Cu4O(PO4)2 in #2 / r2SCAN+U / Weiss temperature θW -27 K
aluminum tantalate (AlTaO4) in #109, N_{O}, Wyck. 8b, frac. coords. 0 0.19 0.76 / r2SCAN with HSE06 band edges (remark: further charges may be stable) / zero-phonon transition energy for electron capture by the q = 0 defect 2.65 eV
Ti5Sn2C3 in #166 / DFT (r2SCAN) / bare conduction-electron plasma energy Ep 4.05 eV / lowest unscreened intraband plasma energy over electric-field directions 2.45 eV / first (lowest) plasmon energy 16.21 eV / solar absorptance of an opaque sample 47 % / visible light transmission (VLT) through a 10 nm film 26 % / spectral width of the indefinite-permittivity range 0.00 eV
BaGd2O4 in #227, (110) slab, terminated by half a plane of Gd over O, from the bulk band edges / DFT (r2SCAN) / surface ionization potential (IP) 3.31 eV
LaPt2ZnGa in #119 / DFT (r2SCAN) / Zn 3d orbital occupancy per atom 10 / barycentre of the filled part of the Zn 3d band referenced to the Fermi energy -7.44 eV / Ga 4s orbital occupancy per atom 1.3 / barycentre of the filled part of the Ga 4s band referenced to the Fermi energy -6.87 eV / Ga 4p orbital occupancy per atom 2.3 / barycentre of the filled part of the Ga 4p band referenced to the Fermi energy -3.63 eV
AcPSe in #107 / r2SCAN+rVV10 / enthalpy of formation -1.77 eV per atom
NaAuTe in #216 / DFT (r2SCAN) / enthalpy of formation -0.58 eV per atom
Zn3(AsO4)2 in C2/c / DFT (r2SCAN) / bulk modulus B 10.4 GPa
CsDy2Ag3Te5 in #63 / r2SCAN+rVV10 / me* (DOS) 0.78 m₀ / Nc at 300 K 1.7e+19 cm⁻³ / spacing of the two lowest CBs 0.00 eV / effective mass (holes) 0.38 m₀ / hole density-of-states effective mass 0.49 m₀ / effective density of states for holes at T = 300 K 8.6e+18 cm⁻³
zinc phosphorus trisulfide (Zn2P2S6) in #12, (110) slab, terminated by S over Zn, S, S and P / r2SCAN+rVV10 / surface energy per unit area 0.35 J m⁻²
Co4Ni in #87 / DFT (r2SCAN) / rms displacement of Co along c at 298 K 0.068 Å / rms displacement of Co perpendicular to c at 298 K 0.071 Å / rms displacement of Ni along c at 298 K 0.069 Å / rms displacement of Ni perpendicular to c at 298 K 0.070 Å
YRu2Zn2C in #123, In_{Zn}, 12.5% In doping / DFT (r2SCAN) / lattice parameter a 4.083 Å / cell parameter along the c axis 5.492 Å / ⟨d⟩ from the doped site to its 5 NNs 2.615 Å / atomic volume change ΔΩ/Ω0 2.017 %
hexagonal InN(11-20)/half-Heusler LiAlGe(110) / r2SCAN+rVV10 / work of separation W_sep 1.48 J m⁻² / shortest distance across the interface 1.84 Å / interfacial dipole energy 0.75 eV
K3Pr3ZrS8 in #166 / r2SCAN+rVV10 / electron band mass 0.67 m₀
MgIrNiIn in #216 / r2SCAN-L / V/N 15.4 Å³ per atom
PdPtAgGa in #139, +2% equibiaxial strain in (001) / hybrid DFT (HSE06) / V/N 15.6 Å³ per atom
W3Se2S12 in #1 / r2SCAN+D4 / V/N 23.9 Å³ per atom
MgMn5SSe5 in #8 / SevenNet-0 (machine-learned potential) (remark: not the ground state) / incompressibility 64 GPa
Co(0001) on Mo2C(101) (ζ-Fe2N type) / r2SCAN+rVV10 / metal–substrate distance 1.69 Å
ReFe4Co4Ni in #99 / SevenNet-l3i5 (machine-learned potential) (remark: doubtful: it relaxed to a cell whose proportions differ from the given one's by over 8%) / V/N 11.3 Å³ per atom
Ti4Rh3 in #148, neutral V_{Ti} (next to 8 Ti), supercell of 28 atoms, under rhodium-rich conditions / TM (remark: doubtful: it includes the strain energy of another functional's geometry) / ΔEf 0.19 eV
Sr2SeF2 in I4/mmm / PET-MAD-S 1.6+D3(BJ) (machine-learned potential) / incompressibility 55 GPa
MgZnIn4Ge2P8 in #111 / DFT (r2SCAN) / incompressibility 72 GPa
AgAl5 in #47 / DFT (r2SCAN) / plasma frequency 9.49 eV / rms electron group velocity at EF 12.6 ×10⁵ m/s / bulk resistivity × electron mean free path 7.30 ×10⁻¹⁶ Ω m² / ωp,min 8.63 eV / largest principal value of ωp 10.44 eV / electrical resistivity times electron mean free path (ρ·λ) for transport along the best axis 6.18 ×10⁻¹⁶ Ω m²